First-principles data

Task: estimate the r2SCAN+D3(BJ) result for C18H14O2Se2 (P-1) (at 1 GPa).
Answer: longest Se bond length in the first coordination shell 1.875 Å and volume strain εV -6.792 %